HSE06 gives Ba2SrO3 in Immm, no. 71 a unit cell volume of 237.9 Å³ and a number of formula units Z of 2. PBEsol+D3(BJ) gives zinc-blende GaN in F-43m a unit cell volume of 89.49 Å³ and a number of formula units Z of 4. PET-OMAD-S (machine-learned potential) gives La4Bi3Sb in Pm-3m, no. 221 a unit cell volume (8 atoms) of 283.7 Å³. r2SCAN gives SrBiO3 in R3, no. 146 a unit cell volume (hexagonal axes) of 492.9 Å³, a number of atoms in the cell of 30 and a volume per atom of 16.43 Å³.